Calculated properties

Q: What does r²SCAN give for ZrAl2Si (No. 139)?
A: The elastic constant (C11) is 211 GPa, the elastic constant (C12) is 119 GPa, the elastic constant (C13) is 50.0 GPa, the elastic constant (C33) is 209 GPa, the elastic constant (C44) is 69.9 GPa and the elastic constant (C66) is 139 GPa.

Q: What does r2SCAN+U give for Zn2MnO3 (Cc)?
A: The elastic constant (C46) is -18.2 GPa.

Q: What does r2SCAN+rVV10 give for rocksalt KBr?
A: The elastic constant (C11) is 44.7 GPa, the elastic constant (C12) is 4.2 GPa and the elastic constant (C44) is 5.1 GPa.
As measured, it has a C11 of 34.68 GPa (cubic, single crystal, 298 K), a C12 of 5.8 GPa (cubic, single crystal, 298 K) and a C44 of 5.1 GPa (cubic, single crystal, 298 K).

Task: estimate the r²SCAN result for CuAlGeS4 (No. 82).
Answer: elastic constant (C11) 74.3 GPa, elastic constant (C12) 28.2 GPa, elastic constant (C13) 44.8 GPa, elastic constant (C33) 84.9 GPa, elastic constant (C44) 45.0 GPa and elastic constant (C66) 36.5 GPa

Task: estimate the r2SCAN+U result for Zn2MnSiO4(OH)2 (P21/c).
Answer: elastic constant (C44) 44.6 GPa, elastic constant (C55) 32.7 GPa, elastic constant (C66) 37.4 GPa, elastic constant (C15) 13.5 GPa, elastic constant (C25) 9.2 GPa and elastic constant (C35) 6.3 GPa

Q: What does r2SCAN+rVV10 give for BaAg5Se4 (No. 71)?
A: The elastic constant (C11) is 86.6 GPa, the elastic constant (C12) is 63.9 GPa, the elastic constant (C13) is 33.1 GPa, the elastic constant (C22) is 91.9 GPa, the elastic constant (C23) is 40.3 GPa and the elastic constant (C33) is 61.8 GPa.

Task: estimate the r²SCAN result for CaRhPdGe2 (No. 119).
Answer: elastic constant (C11) 154 GPa, elastic constant (C12) 63.6 GPa, elastic constant (C13) 88.3 GPa, elastic constant (C33) 159 GPa, elastic constant (C44) 50.7 GPa and elastic constant (C66) 36.2 GPa

Q: What does r²SCAN give for NiPtGe2 (No. 11)?
A: The elastic constant (C46) is -8.5 GPa.